DFT results

crystal & space group & theory & remark & magnetic moment [μB/formula unit] \\
\hline
tetragonal In4NiLi & I4/mcm, #140 & r2SCAN+rVV10 & - & 0.00 \\
orthorhombic Au4Ag3InCo2 & Amm2, #38 & r2SCAN meta-GGA & not the ground state & 4.15 \\
rhombohedral BiGaPo & R-3m, #166 & r2SCAN+rVV10 & - & 0.00 \\
orthorhombic RuMo3P2 & Pmc2_1, #26 & r2SCAN meta-GGA & - & 0.00 \\